{"formula": "tetragonal Y₂CoRh", "sg": "P4/mmm", "xc": "r2SCAN", "reflectivity (450 nm) [%]": 48, "reflectivity (550 nm) [%]": 47, "reflectivity (633 nm) [%]": 47, "reflectivity (650 nm) [%]": 47}
{"formula": "rhombohedral Ba₂Pd₆ZnB", "sg": "R3̄m", "xc": "r2SCAN", "reflectivity (450 nm) [%]": 50, "reflectivity (550 nm) [%]": 53, "reflectivity (633 nm) [%]": 54, "reflectivity (650 nm) [%]": 52}
{"formula": "Mg2Pd9Bi", "sg": "P4/mmm", "xc": "r2SCAN", "reflectivity (450 nm) [%]": 63, "reflectivity (550 nm) [%]": 63, "reflectivity (633 nm) [%]": 63, "reflectivity (650 nm) [%]": 63}
{"formula": "monoclinic Pd₇Bi₂Te₂", "sg": "C2/m", "xc": "r2SCAN", "reflectivity (450 nm) [%]": 48, "reflectivity (550 nm) [%]": 52, "reflectivity (633 nm) [%]": 54, "reflectivity (650 nm) [%]": 54}
{"formula": "orthorhombic Y₄GaCSb", "sg": "Cmcm", "xc": "r2SCAN", "reflectivity (450 nm) [%]": 39, "reflectivity (550 nm) [%]": 40, "reflectivity (633 nm) [%]": 44, "reflectivity (650 nm) [%]": 44}
{"formula": "orthorhombic Y₃Sb₂S", "sg": "Immm", "xc": "r2SCAN+rVV10", "reflectivity (450 nm) [%]": 35, "reflectivity (550 nm) [%]": 34, "reflectivity (633 nm) [%]": 31, "reflectivity (650 nm) [%]": 31}
{"formula": "orthorhombic Y₂NiGa₃", "sg": "Pmm2", "xc": "r2SCAN", "reflectivity (450 nm) [%]": 42, "reflectivity (550 nm) [%]": 47, "reflectivity (633 nm) [%]": 60, "reflectivity (650 nm) [%]": 61}
{"formula": "orthorhombic ScAu₅Zn₆", "sg": "Immm", "xc": "r2SCAN", "reflectivity (450 nm) [%]": 69, "reflectivity (550 nm) [%]": 73, "reflectivity (633 nm) [%]": 70, "reflectivity (650 nm) [%]": 70}
{"formula": "tetragonal La₂Ag₄Zn₃Ga", "sg": "P4̄m2", "xc": "r2SCAN", "reflectivity (450 nm) [%]": 59, "reflectivity (550 nm) [%]": 67, "reflectivity (633 nm) [%]": 68, "reflectivity (650 nm) [%]": 70}
{"formula": "tetragonal ScNiIr₂B", "sg": "P4/mmm", "xc": "r2SCAN", "reflectivity (450 nm) [%]": 50, "reflectivity (550 nm) [%]": 54, "reflectivity (633 nm) [%]": 56, "reflectivity (650 nm) [%]": 56}
{"formula": "cubic BaSrBiMgO₆", "sg": "F4̄3m", "xc": "r2SCAN", "reflectivity (450 nm) [%]": 11, "reflectivity (550 nm) [%]": 7, "reflectivity (633 nm) [%]": 5, "reflectivity (650 nm) [%]": 4}
{"formula": "tetragonal La₄Al₃O₁₀", "sg": "I4/mmm", "xc": "r2SCAN", "reflectivity (450 nm) [%]": 13, "reflectivity (550 nm) [%]": 10, "reflectivity (633 nm) [%]": 11, "reflectivity (650 nm) [%]": 12}
{"formula": "tetragonal LaRhAuSn₂", "sg": "P4/nmm", "xc": "r2SCAN", "reflectivity (450 nm) [%]": 41, "reflectivity (550 nm) [%]": 48, "reflectivity (633 nm) [%]": 50, "reflectivity (650 nm) [%]": 51}
{"formula": "orthorhombic Tm₂AlSi₂", "sg": "Immm", "xc": "r2SCAN", "reflectivity (450 nm) [%]": 49, "reflectivity (550 nm) [%]": 50, "reflectivity (633 nm) [%]": 52, "reflectivity (650 nm) [%]": 52}
{"formula": "orthorhombic SrLaAgSi₃", "sg": "Fmmm", "xc": "r2SCAN", "reflectivity (450 nm) [%]": 43, "reflectivity (550 nm) [%]": 45, "reflectivity (633 nm) [%]": 41, "reflectivity (650 nm) [%]": 40}
{"formula": "monoclinic Rh₂Al₈Ge", "sg": "C2/m", "xc": "r2SCAN", "reflectivity (450 nm) [%]": 62, "reflectivity (550 nm) [%]": 59, "reflectivity (633 nm) [%]": 60, "reflectivity (650 nm) [%]": 60}